r2SCAN gives Y<sub>2</sub>AuZn<sub>16</sub> intermetallic [R3m, No. 160] (remark: metallic, and in good metals electrons carry most of the heat) a bulk-to-shear modulus ratio of 1.76, a P-wave velocity V<sub>P</sub> of 4.66 km s⁻¹, a transverse elastic wave velocity v<sub>t</sub> of 2.65 km s⁻¹, an average sound velocity of 2.95 km s⁻¹, a Debye temperature T<sub>D</sub> of 351 K and a minimum lattice thermal conductivity κ<sub>min</sub> of 0.89 W/(m K).
r2SCAN gives PrHo<sub>3</sub>S<sub>6</sub> (praseodymium holmium sulfide) [P2<sub>1</sub>/m, No. 11] a bulk-to-shear modulus ratio of 2.09, a P-wave velocity V<sub>P</sub> of 4.70 km s⁻¹, a transverse elastic wave velocity v<sub>t</sub> of 2.54 km s⁻¹, an average sound velocity of 2.83 km s⁻¹, a Debye temperature T<sub>D</sub> of 294 K and a minimum lattice thermal conductivity κ<sub>min</sub> of 0.66 W/(m K).
r2SCAN predicts that MgSO4·H2O [C2/c] has a bulk-to-shear modulus ratio of 1.76, a P-wave velocity V<sub>P</sub> of 6.28 km s⁻¹, a transverse elastic wave velocity v<sub>t</sub> of 3.57 km s⁻¹, an average sound velocity of 3.97 km s⁻¹, a Debye temperature T<sub>D</sub> of 551 K and a minimum lattice thermal conductivity κ<sub>min</sub> of 1.6 W/(m K).
r2SCAN gives Ba6Mg7H26 [Immm] a bulk-to-shear modulus ratio of 1.45, a P-wave velocity V<sub>P</sub> of 4.80 km s⁻¹, a transverse elastic wave velocity v<sub>t</sub> of 2.88 km s⁻¹, an average sound velocity of 3.19 km s⁻¹, a Debye temperature T<sub>D</sub> of 402 K and a minimum lattice thermal conductivity κ<sub>min</sub> of 1.1 W/(m K).
r2SCAN predicts that Y8CuSe7 [Fm-3m] (remark: metallic, and in good metals electrons carry most of the heat) has a bulk-to-shear modulus ratio of 1.85, a P-wave velocity V<sub>P</sub> of 4.71 km s⁻¹, a transverse elastic wave velocity v<sub>t</sub> of 2.64 km s⁻¹, an average sound velocity of 2.94 km s⁻¹, a Debye temperature T<sub>D</sub> of 303 K and a minimum lattice thermal conductivity κ<sub>min</sub> of 0.67 W/(m K).
r2SCAN gives Sc<sub>2</sub>Zn<sub>16</sub>Al intermetallic [R3m, No. 160] (remark: metallic, and in good metals electrons carry most of the heat) a bulk-to-shear modulus ratio of 1.57, a P-wave velocity V<sub>P</sub> of 5.18 km s⁻¹, a transverse elastic wave velocity v<sub>t</sub> of 3.04 km s⁻¹, an average sound velocity of 3.37 km s⁻¹, a Debye temperature T<sub>D</sub> of 407 K and a minimum lattice thermal conductivity κ<sub>min</sub> of 1.0 W/(m K).
r2SCAN predicts that Zr<sub>5</sub>Co<sub>4</sub> intermetallic [C2/m, No. 12] (remark: metallic, and in good metals electrons carry most of the heat) has a bulk-to-shear modulus ratio of 5.66, a P-wave velocity V<sub>P</sub> of 4.61 km s⁻¹, a transverse elastic wave velocity v<sub>t</sub> of 1.74 km s⁻¹, an average sound velocity of 1.98 km s⁻¹, a Debye temperature T<sub>D</sub> of 229 K and a minimum lattice thermal conductivity κ<sub>min</sub> of 0.68 W/(m K).
r2SCAN predicts that ZrFeIn<sub>5</sub> intermetallic [P4/mmm, No. 123] (remark: metallic, and in good metals electrons carry most of the heat) has a bulk-to-shear modulus ratio of 2.16, a P-wave velocity V<sub>P</sub> of 4.02 km s⁻¹, a transverse elastic wave velocity v<sub>t</sub> of 2.15 km s⁻¹, an average sound velocity of 2.40 km s⁻¹, a Debye temperature T<sub>D</sub> of 257 K and a minimum lattice thermal conductivity κ<sub>min</sub> of 0.60 W/(m K).
r2SCAN predicts that Ba<sub>3</sub>ZnO<sub>4</sub> (barium zinc oxide) [R-3c, No. 167] has a bulk-to-shear modulus ratio of 2.28, a P-wave velocity V<sub>P</sub> of 4.51 km s⁻¹, a transverse elastic wave velocity v<sub>t</sub> of 2.37 km s⁻¹, an average sound velocity of 2.65 km s⁻¹, a Debye temperature T<sub>D</sub> of 298 K and a minimum lattice thermal conductivity κ<sub>min</sub> of 0.73 W/(m K).
r²SCAN+U gives Ti<sub>4</sub>O<sub>5</sub> (titanium oxide) [I4/m, No. 87] a bulk-to-shear modulus ratio of 1.80, a P-wave velocity V<sub>P</sub> of 8.12 km s⁻¹, a transverse elastic wave velocity v<sub>t</sub> of 4.59 km s⁻¹, an average sound velocity of 5.10 km s⁻¹, a Debye temperature T<sub>D</sub> of 692 K and a minimum lattice thermal conductivity κ<sub>min</sub> of 2.0 W/(m K).
r²SCAN+rVV10 predicts that La8As3P3N [R-3m] (remark: metallic, and in good metals electrons carry most of the heat) has a bulk-to-shear modulus ratio of 1.77, a P-wave velocity V<sub>P</sub> of 4.79 km s⁻¹, a transverse elastic wave velocity v<sub>t</sub> of 2.72 km s⁻¹, an average sound velocity of 3.02 km s⁻¹, a Debye temperature T<sub>D</sub> of 293 K and a minimum lattice thermal conductivity κ<sub>min</sub> of 0.60 W/(m K).
r2SCAN gives Cr<sub>3</sub>Zn<sub>2</sub>N (chromium zinc nitride) [P4<sub>1</sub>32, No. 213] (remark: metallic, and in good metals electrons carry most of the heat) a bulk-to-shear modulus ratio of 1.38, a P-wave velocity V<sub>P</sub> of 6.10 km s⁻¹, a transverse elastic wave velocity v<sub>t</sub> of 3.70 km s⁻¹, an average sound velocity of 4.09 km s⁻¹, a Debye temperature T<sub>D</sub> of 531 K and a minimum lattice thermal conductivity κ<sub>min</sub> of 1.4 W/(m K).
r²SCAN+rVV10 predicts that C<sub>16</sub>H<sub>16</sub>N<sub>2</sub>O<sub>10</sub>Zn [P1, No. 1] has a bulk-to-shear modulus ratio of 2.93, a P-wave velocity V<sub>P</sub> of 4.50 km s⁻¹, a transverse elastic wave velocity v<sub>t</sub> of 2.18 km s⁻¹, an average sound velocity of 2.45 km s⁻¹, a Debye temperature T<sub>D</sub> of 349 K and a minimum lattice thermal conductivity κ<sub>min</sub> of 1.1 W/(m K).
r²SCAN+rVV10 gives Sr<sub>2</sub>ZnZrSe<sub>5</sub> (strontium zinc zirconium selenide) [Cmc2<sub>1</sub>, No. 36] a bulk-to-shear modulus ratio of 1.75, a P-wave velocity V<sub>P</sub> of 4.02 km s⁻¹, a transverse elastic wave velocity v<sub>t</sub> of 2.29 km s⁻¹, an average sound velocity of 2.54 km s⁻¹, a Debye temperature T<sub>D</sub> of 257 K and a minimum lattice thermal conductivity κ<sub>min</sub> of 0.55 W/(m K).
r2SCAN predicts that ScMo<sub>3</sub>Fe<sub>8</sub> intermetallic [P3m1, No. 156] (remark: metallic, and in good metals electrons carry most of the heat) has a bulk-to-shear modulus ratio of 1.85, a P-wave velocity V<sub>P</sub> of 6.07 km s⁻¹, a transverse elastic wave velocity v<sub>t</sub> of 3.40 km s⁻¹, an average sound velocity of 3.79 km s⁻¹, a Debye temperature T<sub>D</sub> of 475 K and a minimum lattice thermal conductivity κ<sub>min</sub> of 1.3 W/(m K).
r2SCAN gives MgPt<sub>2</sub>Ag intermetallic [P4/mmm, No. 123] (remark: metallic, and in good metals electrons carry most of the heat) a bulk-to-shear modulus ratio of 2.53, a P-wave velocity V<sub>P</sub> of 4.22 km s⁻¹, a transverse elastic wave velocity v<sub>t</sub> of 2.15 km s⁻¹, an average sound velocity of 2.41 km s⁻¹, a Debye temperature T<sub>D</sub> of 286 K and a minimum lattice thermal conductivity κ<sub>min</sub> of 0.75 W/(m K).
r²SCAN+U gives BaCuCo2F8 [P-1] a bulk-to-shear modulus ratio of 2.12, a P-wave velocity V<sub>P</sub> of 3.93 km s⁻¹, a transverse elastic wave velocity v<sub>t</sub> of 2.11 km s⁻¹, an average sound velocity of 2.36 km s⁻¹, a Debye temperature T<sub>D</sub> of 288 K and a minimum lattice thermal conductivity κ<sub>min</sub> of 0.76 W/(m K).
r2SCAN gives NbP2O7 [P21] a bulk-to-shear modulus ratio of 1.96, a P-wave velocity V<sub>P</sub> of 5.76 km s⁻¹, a transverse elastic wave velocity v<sub>t</sub> of 3.18 km s⁻¹, an average sound velocity of 3.54 km s⁻¹, a Debye temperature T<sub>D</sub> of 436 K and a minimum lattice thermal conductivity κ<sub>min</sub> of 1.2 W/(m K).
r2SCAN gives CaSc4Al5 [P4/mmm] (remark: metallic, and in good metals electrons carry most of the heat) a bulk-to-shear modulus ratio of 1.67, a P-wave velocity V<sub>P</sub> of 6.54 km s⁻¹, a transverse elastic wave velocity v<sub>t</sub> of 3.77 km s⁻¹, an average sound velocity of 4.19 km s⁻¹, a Debye temperature T<sub>D</sub> of 457 K and a minimum lattice thermal conductivity κ<sub>min</sub> of 1.1 W/(m K).
r2SCAN gives CaGe(BO3)2 [C2/c] a bulk-to-shear modulus ratio of 2.06, a P-wave velocity V<sub>P</sub> of 7.75 km s⁻¹, a transverse elastic wave velocity v<sub>t</sub> of 4.21 km s⁻¹, an average sound velocity of 4.70 km s⁻¹, a Debye temperature T<sub>D</sub> of 646 K and a minimum lattice thermal conductivity κ<sub>min</sub> of 1.9 W/(m K).
r2SCAN predicts that Y<sub>2</sub>MnRh<sub>4</sub>Ge<sub>3</sub> (yttrium manganese rhodium germanide) [P-4m2, No. 115] (remark: metallic, and in good metals electrons carry most of the heat) has a bulk-to-shear modulus ratio of 3.47, a P-wave velocity V<sub>P</sub> of 4.98 km s⁻¹, a transverse elastic wave velocity v<sub>t</sub> of 2.27 km s⁻¹, an average sound velocity of 2.56 km s⁻¹, a Debye temperature T<sub>D</sub> of 294 K and a minimum lattice thermal conductivity κ<sub>min</sub> of 0.79 W/(m K).
r²SCAN+rVV10 predicts that C7H14O6 [C2] has a bulk-to-shear modulus ratio of 2.03, a P-wave velocity V<sub>P</sub> of 4.34 km s⁻¹, a transverse elastic wave velocity v<sub>t</sub> of 2.37 km s⁻¹, an average sound velocity of 2.64 km s⁻¹, a Debye temperature T<sub>D</sub> of 401 K and a minimum lattice thermal conductivity κ<sub>min</sub> of 1.3 W/(m K).
r2SCAN gives Mg<sub>3</sub>Rh<sub>2</sub>Ag intermetallic [P4/mmm, No. 123] (remark: metallic, and in good metals electrons carry most of the heat) a bulk-to-shear modulus ratio of 1.92, a P-wave velocity V<sub>P</sub> of 5.06 km s⁻¹, a transverse elastic wave velocity v<sub>t</sub> of 2.81 km s⁻¹, an average sound velocity of 3.13 km s⁻¹, a Debye temperature T<sub>D</sub> of 372 K and a minimum lattice thermal conductivity κ<sub>min</sub> of 0.95 W/(m K).
r2SCAN predicts that LaPt<sub>2</sub>Ge (lanthanum platinum germanide) [Cmcm, No. 63] (remark: metallic, and in good metals electrons carry most of the heat) has a bulk-to-shear modulus ratio of 8.11, a P-wave velocity V<sub>P</sub> of 3.49 km s⁻¹, a transverse elastic wave velocity v<sub>t</sub> of 1.14 km s⁻¹, an average sound velocity of 1.29 km s⁻¹, a Debye temperature T<sub>D</sub> of 140 K and a minimum lattice thermal conductivity κ<sub>min</sub> of 0.43 W/(m K).